DFT (r2SCAN) predicts that NaPuWO4(SeO4) (I-4) has an effective density of states at the valence band edge at 300 K of 1.2e+21 cm⁻³ and an E(VB) − E(VB−1) in the spin channel of the valence-band maximum of 0.17 eV.
r2SCAN+U predicts that Na2NiNpO6 (I4/mmm) has an effective density of states at the valence band edge at 300 K of 1.5e+20 cm⁻³, an E(VB) − E(VB−1) in the spin channel of the valence-band maximum of 0.61 eV and a separation of the valence-band edges of the two spin channels of 0.38 eV.
r2SCAN+U predicts that Hg2MnF8 (mercury manganese fluoride) (C2/m) has an effective density of states at the valence band edge at 300 K of 8e+20 cm⁻³, an E(VB) − E(VB−1) in the spin channel of the valence-band maximum of 0.15 eV and a separation of the valence-band edges of the two spin channels of 0.02 eV.